DFT-r2SCAN run on NbVW in P4/nmm finished: states at the Fermi level = 1.07 per eV per atom
DFT-r2SCAN run on Sc4AuAl12 in Im-3m finished: states at the Fermi level = 0.34 per eV per atom
DFT-r2SCAN run on Co3GeSe5 in P2/m finished: states at the Fermi level = 0.26 per eV per atom
DFT-r2SCAN run on ScPd9Ag2 in P4/mmm finished: states at the Fermi level = 0.85 per eV per atom
DFT-r2SCAN run on In3Sn2Bi in P2_1/m finished: states at the Fermi level = 0.45 per eV per atom
DFT-r2SCAN run on Sc8Ge3Te4S in R-3m finished: states at the Fermi level = 0.33 per eV per atom
DFT-r2SCAN run on ScTiAu6 in Pmm2 finished: states at the Fermi level = 0.34 per eV per atom
DFT-r2SCAN run on LaPdPtAl in P-6m2 finished: states at the Fermi level = 0.47 per eV per atom
r²SCAN+U run on Ca2FeO4 in Pbam finished: states at the Fermi level = 0.029 per eV per atom
DFT-r2SCAN run on NbV2W in Fm-3m finished: states at the Fermi level = 1.26 per eV per atom
DFT-r2SCAN run on MnPt15In4 in P4/mmm finished: states at the Fermi level = 0.85 per eV per atom
DFT-r2SCAN run on ScMg2TiCu4 in P4/mmm finished: states at the Fermi level = 0.65 per eV per atom